DFT results

We ran r²SCAN+U on Fe7CoCa3Sr5O24 [No. 8] and found that its hull distance is 30 meV per atom and its D_calc is 5.19 g/cc.
As measured, InCuS2 (roquesite, I-42d) has a density of 4.78 g/cm³ (calculated from cell, X-ray cell). We ran r2SCAN on InCuS2 [No. 62] and found that its hull distance is 66 meV per atom, its cohesive energy Ec is 3.62 eV/atom and its D_calc is 5.15 g/cc.